1. Bi6ZrO12 (R-3): r²SCAN energy above hull (E_hull) 91 meV/atom, E_coh per atom 4.34 eV per atom, electronic density of states at the Fermi level N(EF) 0.37 per eV per atom, bare Sommerfeld coefficient 16.7 mJ/(mol K²), ρ_calc 8.78 g/cm³, heat of formation with spin-orbit effects included -1.381 eV per atom
2. MgInSi (P21/m): r²SCAN energy above hull (E_hull) 81 meV/atom, E_coh per atom 2.95 eV per atom, electronic density of states at the Fermi level N(EF) 0.26 per eV per atom, bare Sommerfeld coefficient 1.86 mJ/(mol K²), ρ_calc 4.21 g/cm³
3. Nb2F5 (Im-3m): r²SCAN heat capacity Cv at 50 K 21.7 J/(mol K), heat capacity Cv at 100 K 63.7 J/(mol K), heat capacity Cv at 200 K 119.7 J/(mol K), heat capacity Cv at 298 K 144.2 J/(mol K), heat capacity Cv at 600 K 165.9 J/(mol K), heat capacity Cv at 1000 K 171.5 J/(mol K)
4. Sc3Ni2In4 (P-6): r²SCAN energy above hull (E_hull) 0.0 meV/atom, E_coh per atom 3.98 eV per atom, electronic density of states at the Fermi level N(EF) 0.26 per eV per atom, bare Sommerfeld coefficient 5.58 mJ/(mol K²), ρ_calc 6.84 g/cm³
5. AuNiTe2 (R-3m): PBEsol+DMFT linear specific heat coefficient γ 7.120 mJ/(mol K²)
6. Y6SbAs3P2 (C2/m): r²SCAN energy above hull (E_hull) 30 meV/atom, E_coh per atom 5.29 eV per atom, electronic density of states at the Fermi level N(EF) 0.09 per eV per atom, bare Sommerfeld coefficient 2.5 mJ/(mol K²), ρ_calc 5.22 g/cm³, heat of formation with spin-orbit effects included -1.736 eV per atom
7. MgIn12Sn6 (R-3): r²SCAN E_coh per atom 2.58 eV per atom, electronic density of states at the Fermi level N(EF) 0.46 per eV per atom, bare Sommerfeld coefficient 20.7 mJ/(mol K²), ρ_calc 6.76 g/cm³, heat of formation with spin-orbit effects included 0.059 eV per atom
8. Hf2Ti2Si3 (C2/m): PBEsol+DMFT linear specific heat coefficient γ 11.592 mJ/(mol K²)
9. γ-CuBr (F-43m): PBEsol mean linear expansion coefficient α at room temperature 10.19 ppm/K, Gruneisen gamma at room temperature 0.918, Cp at room temperature 48.74 J/(mol K), S(298.15 K) 88.28 J/(mol K); vs expt.: linear thermal expansion coefficient 19 10⁻⁶/K (zincblende, 298 K), heat capacity 54.92 J/(mol K) (zincblende, single crystal, 300 K), standard entropy 96.1 J/(mol K) (cubic, 298 K)
10. TaV2N3 (R32): PBEsol+DMFT linear specific heat coefficient γ 1.128 mJ/(mol K²)
11. SrAuZn2Si (I4mm): r²SCAN energy above hull (E_hull) 2 meV/atom, E_coh per atom 3.06 eV per atom, electronic density of states at the Fermi level N(EF) 0.29 per eV per atom, bare Sommerfeld coefficient 3.40 mJ/(mol K²), ρ_calc 7.41 g/cm³, heat of formation with spin-orbit effects included -0.506 eV per atom
12. SrPtGe (I41md): r²SCAN energy above hull (E_hull) 47 meV/atom, E_coh per atom 4.73 eV per atom, electronic density of states at the Fermi level N(EF) 0.37 per eV per atom, bare Sommerfeld coefficient 2.64 mJ/(mol K²), ρ_calc 8.28 g/cm³, heat of formation with spin-orbit effects included -0.927 eV per atom
13. Y4RuAl12 (Im-3m): r²SCAN energy above hull (E_hull) 46 meV/atom, E_coh per atom 4.40 eV per atom, electronic density of states at the Fermi level N(EF) 0.43 per eV per atom, bare Sommerfeld coefficient 17.2 mJ/(mol K²), ρ_calc 4.05 g/cm³
14. Zn24Ga24PO24N23 (Cm): a learned potential, harmonic, on a structure that the potential relaxed and DFT didn't ω_upper/ω_lower of the lowest phonon gap (MLIP, 1 if none) 1.2, zero-point vibrational energy (ZPVE) from a machine-learning interatomic potential 68.6 meV/atom, MLIP vibrational entropy S_vib at 298 K 1824 J/(mol K)
15. Hf3Zr3CuSb2 (P-62m): r²SCAN energy above hull (E_hull) 96 meV/atom, E_coh per atom 5.49 eV per atom, electronic density of states at the Fermi level N(EF) 0.83 per eV per atom, bare Sommerfeld coefficient 17.55 mJ/(mol K²), ρ_calc 9.71 g/cm³, heat of formation with spin-orbit effects included -0.471 eV per atom
16. co-substituted Ni3Al4 (Ag on 5/24 Ni sites, Ga on 16/32 Al sites): r²SCAN (remark: it fails the test of stability) volume change on formation from the elements -8.74 %, formation energy relative to the pure elements -0.3948 eV/atom, energy with respect to the most stable combination of other phases 0.0709 eV/atom
17. PtCo3 (Pm-3m), -2.4% biaxial strain in the (110) plane: PBEsol+DMFT linear specific heat coefficient γ 51.64 mJ/(mol K²)
18. Ti2Fe2Ir2ZnAl (P-4m2): r²SCAN energy above hull (E_hull) 79 meV/atom, E_coh per atom 5.33 eV per atom, electronic density of states at the Fermi level N(EF) 0.25 per eV per atom, bare Sommerfeld coefficient 4.72 mJ/(mol K²), ρ_calc 10.59 g/cm³, heat of formation with spin-orbit effects included -0.576 eV per atom
19. Ba3Rh2O9 (R-3c): r²SCAN heat capacity Cv at 50 K 67 J/(mol K), heat capacity Cv at 100 K 140 J/(mol K), heat capacity Cv at 200 K 234 J/(mol K), heat capacity Cv at 298 K 281 J/(mol K), heat capacity Cv at 600 K 328 J/(mol K), heat capacity Cv at 1000 K 342 J/(mol K)
20. α-La3Al11: r²SCAN energy above hull (E_hull) 0.0 meV/atom, E_coh per atom 4.08 eV per atom, electronic density of states at the Fermi level N(EF) 0.25 per eV per atom, bare Sommerfeld coefficient 8.4 mJ/(mol K²), ρ_calc 4.03 g/cm³
21. HfSbSiSe6 (C2/m): PET-MAD, harmonic, on a structure that the potential relaxed and DFT didn't ω_upper/ω_lower of the lowest phonon gap (MLIP, 1 if none) 1.14, zero-point vibrational energy (ZPVE) from a machine-learning interatomic potential 28.1 meV/atom, MLIP vibrational entropy S_vib at 298 K 351.0 J/(mol K)
22. LaFeSi2 (P-1): r²SCAN energy above hull (E_hull) 14 meV/atom, E_coh per atom 5.05 eV per atom, electronic density of states at the Fermi level N(EF) 0.42 per eV per atom, bare Sommerfeld coefficient 3.96 mJ/(mol K²), ρ_calc 5.63 g/cm³
23. Sr2Gd2O5 (R-3m): PET-OMat, harmonic, at constant volume, on a structure that the potential relaxed and DFT didn't MLIP harmonic CV(298 K) 196.2 J/(mol K)
24. HgSnSe (Cmme): r²SCAN+rVV10 energy above hull (E_hull) 43 meV/atom, E_coh per atom 2.58 eV per atom, electronic density of states at the Fermi level N(EF) 0.13 per eV per atom, bare Sommerfeld coefficient 0.90 mJ/(mol K²), ρ_calc 8.30 g/cm³, heat of formation with spin-orbit effects included -0.266 eV per atom
25. Fe3SnV2(PO4)6 (P1): r²SCAN+U energy above hull (E_hull) 53 meV/atom, electronic density of states at the Fermi level N(EF) 0.25 per eV per atom, bare Sommerfeld coefficient 20.9 mJ/(mol K²), ρ_calc 3.63 g/cm³, heat of formation with spin-orbit effects included -2.290 eV per atom
26. Yb3GaC (Pm-3m): r²SCAN energy above hull (E_hull) 112 meV/atom, E_coh per atom 3.60 eV per atom, electronic density of states at the Fermi level N(EF) 2.21 per eV per atom, bare Sommerfeld coefficient 26.05 mJ/(mol K²), ρ_calc 8.95 g/cm³, heat of formation with spin-orbit effects included -0.359 eV per atom
27. Tl3AgMn2Cl9 (P-3m1): r²SCAN+U+rVV10 energy above hull (E_hull) 17 meV/atom, electronic density of states at the Fermi level N(EF) 0.13 per eV per atom, bare Sommerfeld coefficient 4.7 mJ/(mol K²), ρ_calc 5.11 g/cm³, heat of formation with spin-orbit effects included -1.212 eV per atom
28. glassy N0.4Si0.35H0.25 (2.062 g/cc): r²SCAN+rVV10 (remark: a learned potential made the glass) phonon contribution to the entropy at room temperature 1.199 k_B per atom, E_ZPE 141 meV/atom
29. Hf2MoSiC4 (P3m1): PBEsol+DMFT linear specific heat coefficient γ 8.528 mJ/(mol K²)
30. ZrNbCO (P4/mmm): PBEsol+DMFT linear specific heat coefficient γ 3.812 mJ/(mol K²)
31. V4Rh (C2/m): PBEsol+DMFT at 600 K with a fixed double counting magnetic-ion share of the DMFT DOS at the gap edge where that share is smaller (0 if gapless or if a wide band sets the gap) 0.00 %, electronic heat capacity coefficient by DMFT 11.0 mJ/(mol K²)
32. D019 CeAl3: r²SCAN energy above hull (E_hull) 0.0 meV/atom, E_coh per atom 4.14 eV per atom, electronic density of states at the Fermi level N(EF) 0.80 per eV per atom, bare Sommerfeld coefficient 7.52 mJ/(mol K²), ρ_calc 4.33 g/cm³; vs expt.: Sommerfeld coefficient 1620 mJ/(mol K²) (Ni3Sn type), density 4.297 g/cm³ (X-ray density)